DFT results

When orthorhombic Bi(SeO₃)Cl (space group No. 19) is calculated with r2SCAN meta-GGA, the mean on site force constant (Bi) is 160 N/m, the mean on site force constant (Se) is 510 N/m, the mean on site force constant (Cl) is 51 N/m and the mean on site force constant (O) is 210 N/m.